Computed values

Crystal & Space group & System & Functional & Remark & Result & measured \\
\hline
TiV2Se6 & C2/m & - & r²SCAN+rVV10 & - & magnetic moment on the titanium atom 0.08 μ_B; magnetic moment on the vanadium atom 1.24 μ_B & - \\
cubic yttrium sesquioxide & - & Mn at an interstitial site & r²SCAN with HSE06 band edges & - & ZPL position for electron capture by a center of charge +3 3.88 eV; relaxation energy for electron capture in charge state +3 1.75 eV; mean phonon energy ħω for electron capture at q = +3 58 meV; lower bound on the Huang–Rhys factor S for electron capture in charge state +3 30.2 & - \\
calcium zinc oxysulfide & P63mc & - & HSE & - & κph(300 K) along a from HSE06 Boltzmann transport calculations 7.14 W m⁻¹ K⁻¹; κL along b at 300 K (BTE, HSE06) 7.14 W m⁻¹ K⁻¹; lattice thermal conductivity along the c axis at 300 K (BTE, HSE06) 5.34 W m⁻¹ K⁻¹; κ-weighted median phonon MFP (HSE06, BTE, 300 K) 20.8 nm; direction-averaged LTC in the isotopically pure limit at 300 K (phonon BTE at the HSE06 level) 6.67 W m⁻¹ K⁻¹; 4ph share of the total scattering rate of heat-carrying phonons at 300 K (HSE06 phonon BTE) 8.7 % & - \\
ordered Mg0.5Hg0.5Se & Pna21 & - & r²SCAN+rVV10 & - & m*_DOS (electrons) 0.15 m_e; effective conduction band density of states (300 K) 1.4e+18 per cm³; energy separation to the next conduction band 1.04 eV; hole effective mass mh* 1.4 m_e; hole DOS effective mass 1.7 m_e; VB effective density of states at 300 K 5.8e+19 per cm³ & - \\
TiCrAs & P-62m & - & r²SCAN & - & theoretical density 6.48 g/cc; energy relative to competing phases 82 meV/atom; cohesive energy 4.31 eV per atom; density of states at the Fermi level 0.68 per eV per atom & - \\
YNi4Si & Cmmm & - & MS1 & - & DOS within ~0.2 eV of EF 0.590 states/eV per atom & - \\
Bi2SnSe4 & R-3m & negative charge carriers (e⁻) & r²SCAN + SOC & The undoped crystal's own electrons and holes change the coefficient by 10 μV/K or more up to 10¹⁸ per cm³ at 300 K, up to 10¹⁹ at 600 K and up to 10²⁰ at 900 K, and the second set's often at heavier doping and lower temperature too. Those values, of which some even have their sign reversed, hang on the gap, and on giving electrons and holes the same relaxation time. r2SCAN usually makes a gap too narrow. HSE06 gives these bands a gap of 0.20 eV & thermopower at 900 K for a doping level of 1e+18 cm⁻³ 54 μV K⁻¹; thermopower at 900 K for a doping level of 1e+19 cm⁻³ 31 μV K⁻¹; thermopower at 900 K for a doping level of 1e+20 cm⁻³ -88 μV K⁻¹ & - \\
ordered Sr0.5Ca0.5HfO3 & R3 & - & r²SCAN+rVV10 & - & bulk modulus 167 GPa & - \\
monoclinic divanadium trioxide & - & - & r²SCAN+U & - & second-order elastic constant C11 390 GPa; second-order elastic constant C12 134 GPa; second-order elastic constant C13 171 GPa; second-order elastic constant C22 317 GPa; second-order elastic constant C23 152 GPa; second-order elastic constant C33 338 GPa & - \\
chromium(III) nitride & Immm & - & r²SCAN & - & second-order elastic constant C44 166 GPa; second-order elastic constant C55 145 GPa; second-order elastic constant C66 255 GPa & - \\
scheelite-type LuVO4 & I41/a & F on O's site & HSE & - & (0/+) level relative to the valence band maximum 2.40 eV; (0/+) level's depth below the conduction band minimum 1.78 eV & - \\
MnFeSi2O6 & C2/c & - & r²SCAN+U & - & d ln μ/d ln V of the magnetic moment μ 0.06; bulk modulus −V(∂P/∂V) 74.7 GPa & - \\
Fe4Al3 & I4/mmm & - & r²SCAN & - & second-order elastic constant C11 188 GPa; second-order elastic constant C12 134 GPa; second-order elastic constant C13 101 GPa; second-order elastic constant C33 228 GPa; second-order elastic constant C44 118 GPa; second-order elastic constant C66 112 GPa & - \\
UCoGa & P-62m & +2.4% biaxial strain in the (0001) plane, other dimensions held & MACE-MPA-0 (machine-learned potential) & - & elastic strain energy 14.27 meV/atom; ⟨σ∥⟩ (tension positive) 5.495 GPa & - \\
Cu2S & P43212 & - & r²SCAN & - & max. phonon frequency 326 1/cm; ωLO,max at Γ 326 1/cm; DOS-weighted average phonon frequency ωav 169 1/cm; Debye characteristic temperature from the first moment of the phonon spectrum 325 K; maximum phonon gap 25 1/cm; phonon zero-point energy EZP 31.5 meV/atom & Cu2S (phase not stated): Debye temperature = 145 K \\
Sc3Al5O12 & Ia-3d & at 600 K & r²SCAN & - & cubic anharmonic force as a percentage of the harmonic force at classical thermal displacements 18; percentage contribution of four-phonon processes to the scattering of heat-carrying phonons 8; Wigner coherence term as a percentage of total κL 54 & - \\
SrPb2Br5Cl & Cm & - & GGA-PBEsol & without LO-TO splitting & ω_max(Γ) 183 1/cm & - \\
RbGa2P5O16 & Pc & - & r²SCAN & - & second-order elastic constant C11 97.5 GPa; second-order elastic constant C12 30.1 GPa; second-order elastic constant C13 29.8 GPa; second-order elastic constant C22 120 GPa; second-order elastic constant C23 28.5 GPa; second-order elastic constant C33 117 GPa & - \\
NaTl2MnCl5 & Cmc21 & - & r²SCAN+U+rVV10 & - & occupation n_6s per Tl atom 1.9; centre of gravity of the occupied Tl 6s states with respect to the top of the valence band -3.22 eV; occupation n_6p per Tl atom 0.8; occupation n_3d per Mn atom 5.2; centre of gravity of the occupied Mn 3d states with respect to the top of the valence band -3.01 eV; occupation n_3p per Cl atom 5.6 & - \\
SrRh2Si & P63/mmc & - & r²SCAN & - & electric field gradient Vzz at Rh -7.43 ×10²¹ V/m²; asymmetry parameter of the electric field gradient at Rh 0.87 & - \\
LiCa4B3N6 & Im-3m & - & SevenNet-0 (machine-learned potential) & without LO-TO splitting & ω_max(Γ) 1764 1/cm & - \\
CsAgSiAs2 & Cmme & - & r²SCAN+rVV10 shifted to the HSE06 gap & - & refractive index na at 589 nm 3.08; index of refraction along b at a wavelength of 589 nm 2.71; refractive index for 589 nm light polarised parallel to the c-axis 3.50 & - \\
HfPd3Si5 & Imm2 & - & AM05 & doubtful: it includes the strain energy of another functional's geometry & formation energy from the elements -0.4 eV per atom & - \\
cubic KZnF3(110)/cubic GaAs(110) junction & - & - & r²SCAN+rVV10 with HSE06 band edges & - & VBM of the film relative to the substrate -5.03 eV; CBM of the film relative to the substrate 0.0399 eV & - \\
gallium oxide chloride & Pmmn & at 600 K & r²SCAN+rVV10 & - & cubic anharmonic force as a percentage of the harmonic force at classical thermal displacements 21; percentage contribution of four-phonon processes to the scattering of heat-carrying phonons 18; Wigner coherence term as a percentage of total κL 7 & - \\
beryllium dihydride & I-42d & - & G0W0+BSE & - & lowest direct exciton binding energy 0.876 eV; lowest bright exciton energy 8.018 eV; index of refraction n at a wavelength of 589 nm accounting for electron-hole attraction 1.792 & BeH2 (phase not stated): refractive index = 1.648 (at 589 nm) \\
4H-carborundum & - & complex formed by a P substitutional on Si and F at an interstitial site & HSE & - & (0/2+) level relative to the valence band maximum 0.55 eV; (0/2+) level's depth below the conduction band minimum 2.59 eV & - \\
MgAl3SiO6(BO3) & Pnma & - & r²SCAN & - & electron effective mass along the a axis 0.49 m_e; me*[001] 0.52 m_e; electron effective mass me* along the b direction 0.54 m_e & - \\
Rb2CeScS4 & P2/m & - & r²SCAN+rVV10 & - & m*_DOS (electrons) 0.81 m_e; effective conduction band density of states (300 K) 1.8e+19 per cm³; energy separation to the next conduction band of the same spin 0.08 eV; energy distance to the bottom of the conduction band of opposite spin 0.06 eV; hole effective mass mh* 35 m_e; hole DOS effective mass 12 m_e & - \\
InGeTe3 & P-31m & p-type conduction & r²SCAN + SOC & The undoped crystal's own electrons and holes change the coefficient by 10 μV/K or more up to 10¹⁸ per cm³ at 600 K and up to 10¹⁹ at 900 K, and the second set's often at heavier doping and lower temperature too. Those values, of which some even have their sign reversed, hang on the gap, and on giving electrons and holes the same relaxation time. r2SCAN usually makes a gap too narrow. HSE06 gives these bands a gap of 0.78 eV & thermopower at 300 K for a doping level of 1e+18 cm⁻³ 362 μV K⁻¹; thermopower at 300 K for a doping level of 1e+19 cm⁻³ 182 μV K⁻¹; thermopower at 300 K for a doping level of 1e+20 cm⁻³ 104 μV K⁻¹; thermopower at 300 K for a doping level of 1e+21 cm⁻³ 64 μV K⁻¹ & - \\
CsRb3Na2I6 & C2/m & - & r²SCAN+rVV10 & - & magnitude of the Na quadrupole coupling constant 0.513 MHz; max. NQR freq. (Na) 0.281 MHz & - \\
Na4CoO3 & Cc & - & r²SCAN+U & - & electron effective mass at 9° from the normal to the bc plane 0.55 m_e; electron effective mass me* along the b direction 0.59 m_e; me* (9° from [001]) 0.64 m_e & - \\